Sc$_6$NpO$_{12}$ (space group R$\bar{3}$, no. 148); DFT-r2SCAN; E_above_hull 0.0 meV/atom; cohesive energy 6.99 eV atom⁻¹; crystal density 5.17 g/cm3; formation energy with SOC -3.708 eV atom⁻¹
ordered CeGaI$_{0.5}$Br$_{0.5}$ (space group P3m1, no. 156); r2SCAN+rVV10; shortest Ga–Ga bond length 2.54 Å; shortest Ce–Br bond length 3.05 Å; shortest Ce–Ga bond length 3.05 Å; shortest Ce–I bond length 3.24 Å